Computed values

Ni3N (P6322) by DFT-r2SCAN -> electrical resistivity along the a axis at 300 K 43 μΩ-cm, ρ (I ∥ c) at 300 K 17 μΩ-cm [measured: Ni3N (hexagonal, P6322): resistivity 75 μΩ cm]
Sc2Se3 (C2/m), As on Se's site, site 8j at 0.25 0.34 0.76 by r²SCAN with HSE06 band edges -> acceptor ionization energy (0/1-) 0.37 eV, (0/1-) level's depth below the conduction band minimum 1.03 eV
Nb$_{3}$Al$_{2}$N (P4$_{1}$32) by DFT-r2SCAN -> occupation n_4d per Nb atom 4.1, normalized first moment of the occupied Nb 4d projected density of states about E$_{F}$ -2.77 eV, occupation n_3p per Al atom 2.2, normalized first moment of the occupied Al 3p projected density of states about E$_{F}$ -3.51 eV, occupation n_2p per N atom 4.0, normalized first moment of the occupied N 2p projected density of states about E$_{F}$ -5.62 eV
CaHgSi (Cmcm) by DFT-r2SCAN -> real relative permittivity (n² − k²) at 633 nm 4.8, imaginary dielectric function ε$_{2}$(633 nm) 16